With r²SCAN, we obtain for Pd4Sn3Sr2Y (space group P-4m2) a real part of the dielectric constant at a wavelength of 633 nm of -5.5 and an imaginary dielectric function ε_2(633 nm) of 9.8.